Within AFQMC on cohesion (against r2SCAN+rVV10), InGaAsP in R3m is found to have a cohesive energy correction ΔE_coh from AFQMC of -0.07 eV atom⁻¹. Within AFQMC on cohesion (against r2SCAN), BeZnO2 in I-42d is found to have a cohesive energy correction ΔE_coh from AFQMC of -0.08 eV atom⁻¹.